Calculated properties

Compound  Space group  Method  Remark  Result
Mg3Cd3S5Te  P3m1, no. 156  BEEF-vdW  -  volume of the unit cell (Z = 1) 316.3 Å³
In2Ni4Rh2BC  I4/mmm, no. 139  r2SCAN+rVV10  -  cell volume V 244.1 Å³; number of atoms in the cell 20
ScKGeBr3Cl3  P1, no. 1  PET-MAD-S 1.6 (machine-learned potential)  -  unit cell volume (Z = 1) 287.3 Å³
hcp Cd  -  SevenNet-l3i5 (machine-learned potential)  -  cell volume 46.10 Å³; number of atoms in the cell 2
Al3ScN4  Pm, no. 6  DFT (r2SCAN)  -  unit cell volume 90.56 Å³; number of formula units Z 1
Sn2AuCo  P-3m1, no. 164  DFT (r2SCAN)  -  unit-cell volume 77.16 Å³; number of atoms in the cell 4; volume per atom 19.29 Å³
CaHgMo2O8  P21/c  r2SCAN+rVV10  -  unit cell volume 311.3 Å³; number of atoms in the cell 24
NiMnSe2O8  P-3m1, no. 164  DFT (r2SCAN)  not the ground state  volume of the unit cell 152.8 Å³; number of atoms in the cell 12
CdSnPAs  R3m  r2SCAN-L  -  cell volume V (hexagonal axes, Z = 3) 329.0 Å³; volume per atom 27.42 Å³
Sc2AsSe  R-3m, no. 166  TM  -  conventional cell volume (hexagonal axes, 12 atoms) 242.2 Å³
W3V  Cmmm, no. 65  DFT (r2SCAN)  -  unit cell volume 122.1 Å³; number of atoms in the cell 8; volume per atom 15.27 Å³
LiVS3  Cm  DFT (PBEsol)  -  cell volume V (10 atoms) 210.9 Å³; volume per atom 21.09 Å³